Computed values

Compound	Space group	System	Method	Remark	Result	experimental value
LiB(OH)4	Pbca	at 300 K	r2SCAN	-	κ_L along a in a single 100 nm grain 2.8 W m-1 K-1; intragrain lattice thermal conductivity along b for a grain size of 100 nm 2.2 W m-1 K-1; c-axis lattice thermal conductivity of a single 100 nm grain 2.4 W m-1 K-1	-
Ag2ZnSiTe4	I-42m	hole carriers	HSE06 with spin–orbit coupling	-	peak τ-scaled power factor σS²/τ at 300 K under the constraint abs(S) ≥ 100 μV K⁻¹ 3.8 ×10¹⁰ W/(m K² s); peak τ-scaled power factor σS²/τ at 600 K under the constraint abs(S) ≥ 100 μV K⁻¹ 25 ×10¹⁰ W/(m K² s)	-
TaPtSe4	P2/m	at 2 GPa	r2SCAN+D3(BJ)	-	longest Ta bond length in the first coordination shell 2.593 Å; volume strain ε_V -4.875 %	-
3R-Lu2CCl2	-	uniaxial [1-100] strain of -1%	PBEsol+D3(BJ)	-	computed minimum direct energy gap 0.870 eV	-
CsSn2VBr8	P-1	-	r2SCAN+U+rVV10	-	net magnetic moment μ 0.17 μ_B/atom	-
Ni3Fe2Sb(PO4)6	R3	-	r2SCAN+U	-	μ_0M 0.14 T; spin polarization P at the Fermi energy 100 %	-
Ti5PtZn4	P4/mmm	-	r2SCAN	metallic, and in good metals electrons carry most of the heat	bulk-to-shear modulus ratio 3.17; compressional wave velocity 4.96 km s⁻¹; transverse acoustic velocity 2.33 km s⁻¹; average sound velocity 2.63 km s⁻¹; θ_D 314 K; κ_L,min 0.87 W m-1 K-1	-
ZrMn5Ga7	Imm2	-	r2SCAN	-	N(E_F) 0.43 per eV per atom	-
Li2Ca2Si5O13	P-1	-	r2SCAN	-	energy above the hull (EAH) 5 meV/atom; cohesive energy (E_coh) 6.13 eV/atom; crystal density 2.74 g/cm³	-
CaMgAu2	R-3m	(11-20) surface plane, film thickness 4.7 Å	r2SCAN	-	vacuum work function 2.94 eV	-
YNbGe	P4/nmm	-	r2SCAN	-	interband contribution to ε_2 at 0.5 eV 21; interband contribution to ε_2 at 0.75 eV 14; interband contribution to ε_2 at 1 eV 14; interband contribution to ε_2 at 1.25 eV 16; interband contribution to ε_2 at 1.5 eV 19; interband contribution to ε_2 at 2 eV 18	-
orthorhombic BaTiO3(100) covered by Ti2AlC(0001)	-	-	r2SCAN+rVV10	this method failed a lab check: work of separation	W_sep 3.15 J/m^2	-
Nb3B2	P4/mbm	-	r2SCAN with spin–orbit coupling	The undoped crystal's own electrons and holes change the coefficient by 10 μV/K or more up to 10²¹ per cm³ at 300 K, up to 10²¹ at 600 K and up to 10²¹ at 900 K, and the second set's often at heavier doping and lower temperature too. Those values hang on the overlap, and on giving electrons and holes the same relaxation time. r2SCAN can close a real gap	intrinsic Seebeck coefficient at 300 K 5 μV/K; intrinsic Seebeck coefficient at 600 K 8 μV/K; intrinsic Seebeck coefficient at 900 K 11 μV/K	-
SrLaAg2	P4/mmm	-	r2SCAN	-	N_4d(E_F) of Sr in states/(eV·Sr atom) 0.72; N_5d(E_F) of La in states/(eV·La atom) 1.22; N_4f(E_F) of La in states/(eV·La atom) 0.14; N_4d(E_F) of Ag in states/(eV·Ag atom) 0.059	-
TiMoSi	Pnma	-	r2SCAN	-	E_form -0.66 eV/atom	-
ScAgS2	P-3m1	-	HSE06	-	computed VBM–CBM gap 1.93 eV	-
HgAs2	Pna2_1	temperature: 900, bands: hse06, carriers: electrons, doping: 19	AMSET without the carriers' screening of phonons (r2SCAN's bands fitted to HSE06's, with spin-orbit coupling)	-	n-type Seebeck coefficient S (10¹⁹ cm⁻³, 900 K, AMSET) -253 μV/K	-
stannite Cu2HgGeS4	I-42m	-	r2SCAN	-	sum of the elastic compliance constants s11 and s12 at 0 K 12.1 1/TPa; elastic compliance constant s13 at T = 0 K -8.03 1/TPa; elastic compliance constant s33 at T = 0 K 21.3 1/TPa	-
La6SbAs5	C2/m	-	r2SCAN+rVV10	-	plasma frequency 0.50 eV; root mean square (RMS) electron velocity on the Fermi surface 3.04 ×10⁵ m/s; resistivity–mean free path product (ρλ) 663 ×10⁻¹⁶ Ω m²; ω_p,min 0.49 eV; ω_p,max 0.50 eV; best-axis ρλ 655 ×10⁻¹⁶ Ω m²	-
ScSe2	C2/m	(201) surface plane, terminated by Se over Se and Sc, from the bulk band edges	HSE06	-	conduction band minimum below the vacuum level 5.26 eV	-
C30H28Co2N6O10	P-1	(100) surface plane, terminated by H (out of CH2) over HO (out of C2H3O), O, H (out of CoHO), CoO (out of CoHO), CH, H, CHNO, CN, CH, C2H2 (out of C2H3O), C, C, CHNO, CH2, CH (out of CH2) and 2 C	r2SCAN+rVV10	-	surface energy σ 0.34 J/m^2	-
Cu(111)/zircon-structured YVO4(110)	-	-	r2SCAN+rVV10	-	interlayer distance at the interface 1.99 Å	-
Ba2InGa4Sn3	P-4m2	-	r2SCAN	-	λ at the reflectance dip 700 nm; minimum reflectance of the dip 55 %	-
marcasite FeS2	-	-	r2SCAN	-	modulus of rigidity 136 GPa; modulus of elasticity 316 GPa	FeS2 (pyrite, Pa-3): shear modulus 132.5 GPa, Young's modulus 299.9 GPa
Ti2Ru3Sb2	R3m	at 600 kelvin	r2SCAN	-	κ_lat 5.6 W m-1 K-1; phonon thermal conductivity of the isotopically pure crystal 5.7 W m-1 K-1; lattice thermal conductivity at a crystallite size of 100 nm 4.1 W m-1 K-1; thermal diffusivity due to phonons 2.3 mm²/s; C_V per unit volume 2.42 MJ/(m³ K); specific-heat-weighted anharmonic phonon linewidth in percent of frequency 0.86	-
SrCaZnSbAs	Cmc2_1	-	r2SCAN+rVV10	-	V_zz at the Sb nucleus -14.9 ×10²¹ V/m²; EFG asymmetry parameter η at the Sb site 0.27; abs(C_Q) for Sb 196 MHz; highest-frequency Sb NQR line 57.8 MHz; V_zz at the As nucleus 11.5 ×10²¹ V/m²; EFG asymmetry parameter η at the As site 0.59	-
MgHg3STe3	Amm2	-	PET-OMat-S (machine-learned potential)	-	E_form -0.31 eV/atom	-
TaWN3	R3m	-	r2SCAN	-	volume per atom 12.0 Å³/atom	-
ScFeSi	I4/mmm	-	r2SCAN	-	real part ε_1 of the complex permittivity for 633 nm light -0.80; imaginary permittivity ε″ at 633 nm 16	-
AlAs	-	Ge_{As}	r2SCAN with HSE06 band edges	-	acceptor ionization energy (0/-1) 0.64 eV; E_CBM - E(0/-1) 1.45 eV	-
Ta(100)/h-BN monolayer junction	-	-	r2SCAN+rVV10	-	W_ad (unrelaxed) 1.210 J/m^2; equilibrium interlayer distance d_eq 2.459 Å; contact work function 3.949 eV; change in vacuum level upon adsorption of the 2D material -0.913 eV	-
Y2TeI2	R-3m	-	r2SCAN+rVV10	-	computed VBM–CBM gap 0.00 eV	-